Simulation summary

monoclinic Ag₈Al₂PdZn [Cm], dopants close together by HISS (remark: doubtful: it includes the strain energy of another functional's geometry) -> interaction energy of the pair (negative for attraction) -0.043 eV
Zr4HfRu [P4/mmm] by r²SCAN -> density of states within about 0.2 eV of the Fermi level 0.978 states/eV per atom, Drude plasma energy (mean over directions) 4.373 eV, Drude plasma energy (in the basal plane) 5.042 eV, Drude plasma energy (along c) 2.554 eV, resistivity times mean free path, ρλ (mean over directions) 10.93 10⁻¹⁶ Ω m², resistivity times mean free path, ρλ (in the basal plane) 8.207 10⁻¹⁶ Ω m²
monoclinic K₂Co(HPO₃)₂·2H₂O [C2/m] by r2SCAN+U -> electrons per atom (filled shells, K 3p) 6.0, band centre from the valence band top (filled shells, K 3p) -11.98 eV, electrons per atom (filled shells, Co 3d) 7.2, band centre from the valence band top (filled shells, Co 3d) -2.14 eV, electrons per atom (filled shells, H 1s) 0.6, band centre from the valence band top (filled shells, H 1s) -6.06 eV
orthorhombic Bi₂Co₂NbSc [Pmn2₁] by HSE06+SOC -> undoped Seebeck coefficient (a, 600 K) 402 μV/K, undoped Seebeck coefficient (a, 900 K) 215 μV/K, undoped Seebeck coefficient (b, 600 K) -629 μV/K, undoped Seebeck coefficient (b, 900 K) -394 μV/K, undoped Seebeck coefficient (c, 600 K) -117 μV/K, undoped Seebeck coefficient (c, 900 K) -145 μV/K
monoclinic AgCa₃Cu [P2₁/m] by r2SCAN+rVV10 -> shear modulus 14 GPa, Young's modulus 36 GPa
tetragonal AsNi₄ [I4/m] by r²SCAN -> absorption of a small sphere in water (400 to 700 nm) 20 μm²/μm³, absorption of a small sphere in water (700 to 1350 nm) 5.1 μm²/μm³
hexagonal GeMo₂Ni₃ [P6₃/mmc] by r²SCAN -> volume 12.4 Å³/atom
bilayer with ZrS₂ on top of Mo₀.₇₅W₀.₂₅Se₂ by r2SCAN+rVV10 -> binding energy 15.7 meV/Å², spacing 3.41 Å, interface dipole 0.103 eV